Simulation summary

r2SCAN+rVV10 run on Tl2Ce2USe6 (C2/m) finished: volume of the unit cell (Z = 2) = 722.7 Å³
optB88-vdW run on WNb2Al (P4/mmm) finished: volume of the unit cell (4 atoms) = 68.51 Å³
r2SCAN+rVV10 run on SrSn2O5 (Pnma) finished: volume of the unit cell = 413.1 Å³, number of atoms in the cell = 32
DFT (PBEsol) run on Ca2CoPt3 (C2/m) finished: volume of the unit cell = 208.3 Å³, number of formula units Z = 2
DFT (r2SCAN) run on TaCuGa (Amm2) finished: volume of the unit cell (Z = 8) = 341.3 Å³
DFT (r2SCAN) run on Li3FeVO5 (Cm) finished: volume of the unit cell = 171.0 Å³, number of atoms in the cell = 20, volume per atom = 8.550 Å³
DFT (r2SCAN) run on Sc2Ta2N (P4/nmm) finished: volume of the unit cell = 164.4 Å³, number of atoms in the cell = 10, volume per atom = 16.44 Å³
DFT (PBE) run on pyrochlore AgTaO3 (Fd-3m) finished: volume of the unit cell = 1167 Å³, number of atoms in the cell = 80, volume per atom = 14.58 Å³
hybrid DFT (HSE06) run on NiAl2 (Cmcm) finished: volume of the unit cell = 158.1 Å³, number of formula units Z = 4
DFT (PBEsol) run on Al6PAs5 (Pm) finished: volume of the unit cell = 269.9 Å³, number of formula units Z = 1
DFT (r2SCAN) run on NbPd2Pt3 (P2_1/m) finished: volume of the unit cell = 184.3 Å³, number of formula units Z = 2, volume per atom = 15.36 Å³
SCC-DFTB (tight binding) run on 4H-silver (P6_3/mmc) finished: volume of the unit cell = 77.06 Å³, number of atoms in the cell = 4